DFT results

With DFT (r2SCAN), we obtain for CeCoSi (P4/nmm) an electrons per atom (filled shells, Si 3p) of 2.9 and a band centre from the Fermi level (filled shells, Si 3p) of -2.97 eV.